Q: What does DFT (r2SCAN) give for barium gallium tin silicide (Ba₃Ga₂SnSi) (space group No. 44)?
A: The unit cell volume is 460.0 Å³, the number of atoms in the cell is 14 and the volume per atom is 32.86 Å³.

Task: estimate the revPBE result for alpha-cristobalite silicon dioxide (space group No. 92).
Answer: unit cell volume 189.3 Å³ and number of formula units Z 4

Q: What does r2SCAN+rVV10 give for Ge1 Na1 Sb1 Te3 (space group No. 8)?
A: The conventional cell volume (Z = 2) is 359.6 Å³ and the volume per atom is 29.97 Å³.

Task: estimate the DFT (r2SCAN) result for potassium lithium copper fluoride (KLi₄Cu₃F₁₂) (space group No. 204).
Answer: unit cell volume (Z = 2) 414.0 Å³ and volume per atom 10.35 Å³

Task: estimate the DFT (r2SCAN) result for titanium tantalum phosphide (Ti₂TaP) (space group No. 63).
Answer: unit cell volume 246.9 Å³ and number of formula units Z 4

Q: What does hybrid DFT (HSE06) give for In4AlPSb4 (space group Imm2)?
A: The cell volume (20 atoms) is 632.8 Å³.

Q: What does r2SCAN+rVV10 give for thallium lanthanum bromide (TlLaBr₆) (space group No. 22)?
A: The unit cell volume is 3166 Å³ and the number of atoms in the cell is 64.

Q: What does DFT (LDA) give for HfTiSiGe (space group Pm)?
A: The unit cell volume is 126.9 Å³, the number of formula units Z is 2 and the volume per atom is 15.87 Å³.

Q: What does DFT (PBEsol) give for intermetallic Ti₃IrPdIn₃ (space group No. 174)?
A: The unit cell volume is 140.2 Å³, the number of atoms in the cell is 8 and the volume per atom is 17.52 Å³.

Task: estimate the DFT (r2SCAN) result for Al2 As1 Ga2 P3 (space group No. 156).
Answer: cell volume V 168.1 Å³ and number of formula units Z 1

Task: estimate the SevenNet-l3i5 (machine-learned potential) result for BaSrTi2O6 (space group P4/mmm).
Answer: volume of the unit cell (10 atoms) 127.0 Å³

Q: What does HSE06+D3(BJ) give for C₁₃H₁₇I₂N₅O₂Pt (space group No. 2)?
A: The cell volume (80 atoms) is 971.5 Å³ and the volume per atom is 12.14 Å³.

Task: estimate the DFT (LDA) result for intermetallic YScSn (space group No. 139).
Answer: unit cell volume 296.9 Å³ and number of atoms in the cell 12

Task: estimate the DFT (r2SCAN) result for intermetallic Mg₄In₄Sn (space group No. 8).
Answer: unit-cell volume 424.5 Å³ and number of formula units Z 2

Task: estimate the PET-OMat-S (machine-learned potential) result for intermetallic Nb₆PdGa (space group No. 200).
Answer: unit-cell volume 140.5 Å³ and number of atoms in the cell 8

Task: estimate the hybrid DFT (HSE06) result for yttrium arsenide (Y₃As₂) (space group No. 166).
Answer: volume of the unit cell (hexagonal axes) 418.2 Å³ and number of atoms in the cell 15

Q: What does r2SCAN+rVV10 give for lead thorium fluoride (PbThF₆) (space group No. 31)?
A: The unit cell volume is 232.0 Å³ and the number of atoms in the cell is 16.

Task: estimate the MACE-MPA-0 (machine-learned potential) result for intermetallic Mg₄IrPtIn₂ (space group No. 187).
Answer: volume of the conventional unit cell (Z = 1) 159.9 Å³

Task: estimate the hybrid DFT (HSE06) result for boron trioxide (space group No. 42).
Answer: unit-cell volume (20 atoms) 241.6 Å³

Q: What does DFT (r2SCAN) give for Fe6Ni5Pd (space group Cmmm)?
A: The cell volume V (Z = 2) is 278.2 Å³.

Task: estimate the PET-MAD-S 1.6+D3(BJ) (machine-learned potential) result for zinc-blende aluminium phosphide (space group No. 216).
Answer: cell volume V 161.9 Å³, number of atoms in the cell 8 and volume per atom 20.24 Å³

Task: estimate the r2SCAN+rVV10 result for rubidium cadmium zinc antimonide (RbCd₂Zn₂Sb₃) (space group No. 194).
Answer: unit cell volume (Z = 2) 475.2 Å³

Q: What does r2SCAN+rVV10 give for mercury telluride (Hg₂Te) (space group No. 4)?
A: The conventional cell volume is 1502 Å³, the number of formula units Z is 16 and the volume per atom is 31.29 Å³.

Task: estimate the r2SCAN+rVV10 result for TlAsSe2 (space group R-3m).
Answer: conventional cell volume (hexagonal axes) 303.4 Å³, number of formula units Z 3 and volume per atom 25.28 Å³